DFT results

Formula & Symmetry & Case & Method & Remark & Result \\
\hline
ordered MoSi₀.₅Ge₀.₅ & Pmmm, orthorhombic & - & BEEF-vdW & - & formation enthalpy 0.12 eV atom⁻¹ \\
SrMg₅Sn₂ & Immm, orthorhombic & - & DFT (r2SCAN) & - & Sn 5s orbital occupancy per atom 1.8; occupied Sn 5s band center relative to the Fermi level -7.69 eV; Sn 5p orbital occupancy per atom 4.5; occupied Sn 5p band center relative to the Fermi level -2.46 eV \\
Ta₅Ge₁.₅Ga₁.₅ & I4/mcm, tetragonal & random solid solution & DFT (r2SCAN) & - & mean first-shell distance R for Ta–Ge pairs 2.77 Å; mean first-shell distance R for Ta–Ga pairs 2.78 Å; average first-neighbour Ge–Ge interatomic distance 2.62 Å; mean first-shell distance R for Ge–Ga pairs 2.55 Å; average first-neighbour Ga–Ga interatomic distance 2.52 Å \\
Ca₈As₃PI₄ & R-3m, rhombohedral & - & r2SCAN+rVV10 & - & NN Ca–P separation 2.86 Å; NN Ca–As separation 2.89 Å; NN Ca–I separation 3.37 Å \\
Li₂In₂AlGe₂As & Imm2, orthorhombic & - & DFT (r2SCAN) & - & compression modulus 55 GPa \\
K₂OsBr₆ & C2/m, monoclinic & - & r2SCAN+rVV10 shifted to the HSE06 gap & - & refractive index n (λ → ∞) 2.10; high-frequency dielectric constant 4.43; 589 nm refractive index 2.36; long-wavelength Δn 0.113; birefringence (λ = 589 nm) 0.257; direct absorption onset at α = 1 μm⁻¹ 2.52 eV \\
LaY₂Ni & Pnma, orthorhombic & - & DFT (r2SCAN) & - & La 5d orbital occupancy per atom 2.5; occupied La 5d band center relative to the Fermi level -1.41 eV; La 4f orbital occupancy per atom 0.2; occupied La 4f band center relative to the Fermi level -1.30 eV; Y 4d orbital occupancy per atom 2.0; occupied Y 4d band center relative to the Fermi level -1.28 eV \\
MoIr₂ & Cmcm, orthorhombic & - & DFT (r2SCAN) & - & unscreened free-electron (Drude) plasma energy 6.04 eV; lowest principal unscreened plasma frequency 4.53 eV; solar absorptance α_s (opaque) 36 %; T_vis of a 10 nm film 10 %; spectral width of the hyperbolic regime 0.00 eV; interband ε_2 averaged over 800–2500 nm 34 \\
melt-quenched amorphous SiO₂-GeO₂-CaO (29 mol% GeO₂ and 14 mol% CaO, balance SiO₂) & - & - & r2SCAN+rVV10 & a learned potential made the glass & dens. 2.933 g cm⁻³; Young's modulus E 59.527 GPa; average cation coordination 4.336; bond length (mean) 1.816 Å; formation energy -2.633 eV atom⁻¹ \\
Sc₄Pd₂Cu₃ & C2/m, monoclinic & - & DFT (r2SCAN) & - & Re(ε) at 633 nm -4.2; Im(ε) at 633 nm 11 \\
Ga₂Al₄As₃Sb₃ & P3m1, trigonal & - & PET-OMAD-S+D3(BJ) (machine-learned potential) & without LO-TO splitting & highest-frequency Γ mode without LO–TO splitting 367 cm⁻¹ \\
KNiCl₃ & P6₃cm, hexagonal & - & r2SCAN+U & - & Néel temperature 8.5 K; T_ord (mean field) 15 K; paramagnetic Curie–Weiss temperature -17 K \\
Mg₂PbSe₂Te & Cmc2₁, orthorhombic & - & PBE0 & - & calculated VBM–CBM gap 3.08 eV \\
Mg₃Ti₂O₇ & Cmc2₁, orthorhombic & - & DFT (r2SCAN) & - & calculated smallest direct band-gap energy E_g,dir 3.35 eV \\
Cs₂Tb₆N₂Te₇ & C2/m, monoclinic & - & r2SCAN+rVV10 and r2SCAN & - & vibrational frequency with the highest IR intensity 307 cm⁻¹; IR intensity of the most intense mode 2509 km/mol; summed IR intensity ΣI_IR 9061 km/mol; highest polar longitudinal optical phonon frequency 591 cm⁻¹ \\
Cs₄V₂S₇ & C2/m, monoclinic & - & r2SCAN+rVV10 shifted to the HSE06 gap & - & calculated excess of the optical onset over the energy gap 0.03 eV; direct absorption onset at α = 10 μm⁻¹ 2.27 eV; direct optical absorption coefficient α at λ = 589 nm 2.2 per μm; ideal solar cell efficiency for a 0.5 μm thick absorber with direct absorption only 20.9 % \\